DFT results

At the HSE06+D3 level, CuBaB$_{2}$O$_{5}$ in C2, no. 5 shows a local spin moment on Cu of 0.75 μB.